AlN(112̄0) with a SrMg₂Bi₂(0001) overlayer, lattice match 2 / r2SCAN+rVV10 / interface separation energy 1.03 J/m^2 / shortest nearest-neighbour distance across the interface 2.05 Å / interface dipole Δ -0.452 eV
P4/nmm NdOCl(001) on P4/nmm BaHfN2(001) / r2SCAN+rVV10 / interface separation energy 0.461 J/m^2 / shortest nearest-neighbour distance across the interface 3.20 Å / interface dipole Δ 0.721 eV
Sn(100)/HfO₂(001) (baddeleyite structure) / r2SCAN+rVV10 (remark: this method failed a lab check: a work of adhesion's change between two substrates) / work of interfacial separation per unit area 0.680 J/m^2 / work of adhesion (limited to the metal's work of cohesion) 0.682 J/m^2 / equilibrium contact angle 81.4 degrees
MgAg(100) with a TiSi(210) overlayer / r2SCAN+rVV10 / interface separation energy 1.90 J/m^2 / shortest nearest-neighbour distance across the interface 2.44 Å / work function of TiSi minus that of MgAg 0.206 eV
Pm-3n V3Ge(111) on P-62m Pd2Si(0001) / r2SCAN+rVV10 / interface separation energy 4.61 J/m^2 / shortest nearest-neighbour distance across the interface 2.54 Å / work function of V₃Ge minus that of Pd₂Si -0.628 eV
Rh(111)/SnO₂(101) (rutile structure) / r2SCAN+rVV10 (remark: this method failed a lab check: a work of adhesion's change between two substrates) / work of interfacial separation per unit area 2.18 J/m^2 / work of adhesion (limited to the metal's work of cohesion) 2.18 J/m^2 / equilibrium contact angle 100 degrees
Ba₃TiS₅(001) with a tetragonal ZrO₂(001) overlayer / r2SCAN+rVV10 / interface separation energy 1.20 J/m^2 / shortest nearest-neighbour distance across the interface 2.43 Å / interface dipole Δ -0.414 eV
RbO(011) with a Pt(100) overlayer / r2SCAN+rVV10 (remark: this method failed a lab check: work of separation) / interface separation energy 0.791 J/m^2
Si(110) with an AlGaN₂(100) [wurtzite (11-20)] overlayer, lattice match 2 / r2SCAN+rVV10 / interface separation energy 2.08 J/m^2 / shortest nearest-neighbour distance across the interface 1.80 Å / interface dipole Δ -0.918 eV
P4/nmm ZrSiS(001) on Pm-3n Nb3Sn(100) / r2SCAN+rVV10 / interface separation energy 1.47 J/m^2 / shortest nearest-neighbour distance across the interface 2.31 Å / work function of ZrSiS minus that of Nb₃Sn 1.14 eV
tetragonal GeO₂(100) with a WC(101̄0) overlayer / r2SCAN+rVV10 (remark: this method failed a lab check: work of separation) / interface separation energy 1.33 J/m^2
Mo₂N(100) with a TaB₂(101̄1) overlayer / r2SCAN+rVV10 / interface separation energy 3.11 J/m^2 / shortest nearest-neighbour distance across the interface 2.19 Å / work function of TaB₂ minus that of Mo₂N 0.47 eV
Sn(100) with a CoB(210) overlayer / r2SCAN+rVV10 / interface separation energy 1.94 J/m^2 / shortest nearest-neighbour distance across the interface 2.40 Å / work function of CoB minus that of Sn 1.36 eV
Cu(111)/Ta₂C(0001) (anti-CdI2 structure) / r2SCAN+rVV10 / work of interfacial separation per unit area 4.48 J/m^2 / work of adhesion (limited to the metal's work of cohesion) 3.71 J/m^2 / equilibrium contact angle 0 degrees / interfacial spacing d 2.15 Å
InP(110) with a TiSi(110) overlayer / r2SCAN+rVV10 (remark: this method failed a lab check: work of separation) / interface separation energy 1.65 J/m^2
La₂TiO₅(100) with a KMgF₃(110) overlayer, lattice match 3 / r2SCAN+rVV10 / interface separation energy 1.50 J/m^2 / shortest nearest-neighbour distance across the interface 2.06 Å / interface dipole Δ 0.904 eV
TaSb₂(001) with an AuSn₄(001) overlayer / r2SCAN+rVV10 / interface separation energy 2.02 J/m^2 / shortest nearest-neighbour distance across the interface 2.74 Å / work function of AuSn₄ minus that of TaSb₂ 0.526 eV
Fm-3m HoN(100) on Fd-3m Si(100) / r2SCAN+rVV10 / interface separation energy 1.39 J/m^2 / shortest nearest-neighbour distance across the interface 1.82 Å / interface dipole Δ -2.05 eV
hexagonal MoS₂(0001) with a SiSe₂(100) overlayer / r2SCAN+rVV10 / interface separation energy 0.152 J/m^2 / shortest nearest-neighbour distance across the interface 3.36 Å / interface dipole Δ -0.128 eV
CoSi₂(111) with a Ru₅Si₃(010) overlayer / r2SCAN+rVV10 / interface separation energy 3.58 J/m^2 / shortest nearest-neighbour distance across the interface 2.25 Å / work function of Ru₅Si₃ minus that of CoSi₂ -0.64 eV
R-3m PtCoO2(0001) on P-3m1 PdTe2(0001) / r2SCAN+rVV10 / interface separation energy 3.40 J/m^2 / shortest nearest-neighbour distance across the interface 2.52 Å / work function of PtCoO₂ minus that of PdTe₂ 0.79 eV
Ag(111)/Mo-terminated Mo₃Si(001) (A15 structure) / r2SCAN+rVV10 / work of interfacial separation per unit area 2.26 J/m^2 / work of adhesion (limited to the metal's work of cohesion) 2.26 J/m^2 / equilibrium contact angle 35 degrees / interfacial spacing d 2.01 Å
NiSi(111) with a TiB(001) overlayer / r2SCAN+rVV10 / interface separation energy 4.31 J/m^2 / shortest nearest-neighbour distance across the interface 1.86 Å
hexagonal Si₃N₄(112̄0) with a CdGeAs₂(101) overlayer / r2SCAN+rVV10 / interface separation energy 2.08 J/m^2 / shortest nearest-neighbour distance across the interface 1.87 Å / interface dipole Δ -0.79 eV